Crystal & Space group & Functional & μ₀M_spin [T] \\
\hline
PtPdNi$_{2}$ & Cmmm & r2SCAN + SOC & 0.55 \\
ZrVZn4 & F-43m & r2SCAN + SOC & 0.36 \\
Pt$_{2}$Rh & I4/mmm & r2SCAN + SOC & 0.45 \\
GaCo$_{6}$B$_{2}$ & Immm & r2SCAN + SOC & 0.99 \\
MnTi$_{2}$ & I4/mmm & r2SCAN + SOC & 0.30 \\
IrMn$_{2}$Ti$_{3}$ & P4/mmm & r2SCAN + SOC & 0.10 \\
Fe3Rh12Al & P4/mmm & r2SCAN + SOC & 0.23 \\
AlNi$_{6}$Cr & P4/mmm & r2SCAN + SOC & 0.18 \\
NiMgEuH$_{4}$ & P2$_{1}$3 & r2SCAN + SOC & 1.05 \\
GaRhCoY$_{2}$ & Imm2 & r2SCAN + SOC & 0.12 \\
Ag5PdF8 & I-4 & r2SCAN + SOC & 0.06 \\
Co$_{2}$Hf$_{3}$Si$_{3}$ & Cmcm & r2SCAN + SOC & 0.13 \\
FeYSbO$_{6}$ & P312 & r2SCAN + SOC & 0.42 \\
NbFe$_{2}$Se$_{3}$ & P2$_{1}$/m & r2SCAN + SOC & 0.47 \\
Pt$_{6}$VTa & P4/mmm & r2SCAN + SOC & 0.20 \\
RhCoFe$_{6}$ & P4/mmm & r2SCAN + SOC & 2.34 \\